Mn3P [Cmcm, #63] by PBEsol => longest Mn–X distance (X = first-shell neighbor) 2.697 angstrom